Simulation summary

We ran r²SCAN+SOC on a neutral Pd vacancy (VPd) (site 3 of 4) in tetragonal BiCa2Pd9 [P4/mmm, no. 123] (24-site supercell) and found that its electronic density of states near the Fermi level (within about 0.4 eV) is 0.520 states/eV per atom. We ran AM05 on a neutral interstitial O atom (O_i) in hexagonal BiPt2Sb [P-6m2, no. 187] (32-site supercell) and found that its electronic density of states near the Fermi level (within about 0.4 eV) is 0.490 states/eV per atom. When a neutral W vacancy (Vac_W) (site 2 of 3) in hexagonal N6VW5 [P-6m2, no. 187] (48-site supercell) is calculated with r²SCAN, the electronic density of states near the Fermi level (within about 0.4 eV) is 0.387 states/eV per atom. We ran MS0 on rhombohedral CoHf2V3 [R-3m, no. 166] and found that its electronic density of states near the Fermi level (within about 0.4 eV) is 0.950 states/eV per atom. When tetragonal AgAu3Ga4Sr2 [P-4m2, no. 115] is calculated with TM, the electronic density of states near the Fermi level (within about 0.4 eV) is 0.466 states/eV per atom. When monoclinic NiPt5Si6 [C2/m, no. 12] (with the lattice vectors of Co5NiSi6) is calculated with r²SCAN, the electronic density of states near the Fermi level (within about 0.4 eV) is 0.212 states/eV per atom. We ran r²SCAN+rVV10 on Ni at the Ge position (NiGe) in CuAl2-type FeGe2 (1-in-16 replacement) and found that its electronic density of states near the Fermi level (within about 0.4 eV) is 0.449 states/eV per atom, its spin polarization ratio near the Fermi energy is -18.43 %, its total spin magnetic moment of the cell is 13.64 μ_B and its maximum spin magnetic moment on a single atom is 2.006 μ_B. When L21 AlCu2Ti is calculated with GGA-PBEsol, the electronic density of states near the Fermi level (within about 0.4 eV) is 0.451 states/eV per atom. We ran HSE on orthorhombic AsPSbY3 [Pmmn, no. 59] (SL with (m, n) = (2, 2)) (remark: doubtful: the k-mesh, or the interpolation on it, may be too coarse) and found that its electronic density of states near the Fermi level (within about 0.4 eV) is 0.076 states/eV per atom. We ran GGA-PBEsol on monoclinic As2AuBa2Cu [C2/m, no. 12] (shear strain of +1.5% between the [010] and [100] directions) and found that its electronic density of states near the Fermi level (within about 0.4 eV) is 0.187 states/eV per atom, its strain-induced change in total energy is 0.622 meV/atom and its shearing stress is 0.520 GPa. We ran SOGGA on a neutral In vacancy in La3RhPt2In3 [P31m] (27-atom cell) and found that its electronic density of states near the Fermi level (within about 0.4 eV) is 0.731 states/eV per atom. We ran r²SCAN on Sc6Zn4CdSi [Cmmm] and found that its electronic density of states near the Fermi level (within about 0.4 eV) is 0.645 states/eV per atom, its isotropic shear modulus μ (Hill approximation) is 45.84 GPa, its isotropic Young's modulus in the Voigt–Reuss–Hill (VRH) scheme is 116.2 GPa, its ν_H is 0.267, its polycrystalline longitudinal sound velocity is 5.403 km s⁻¹ and its polycrystalline shear wave velocity is 3.047 km s⁻¹. We ran r²SCAN+rVV10 on TaSe2 [R-3m] and found that its electronic density of states near the Fermi level (within about 0.4 eV) is 0.466 states/eV per atom. We ran HSE on a neutral Se vacancy (VSe) (site 1 of 3) in rhombohedral La8P3Se5 [R-3m, no. 166] (32-site supercell) and found that its electronic density of states near the Fermi level (within about 0.4 eV) is 0.370 states/eV per atom. We ran WC on cubic Cr2Rh [Fd-3m, no. 227] and found that its electronic density of states near the Fermi level (within about 0.4 eV) is 0.892 states/eV per atom. We ran GGA-PBEsol on tetragonal B2Cr3 [P4/mbm, no. 127] and found that its electronic density of states near the Fermi level (within about 0.4 eV) is 0.793 states/eV per atom.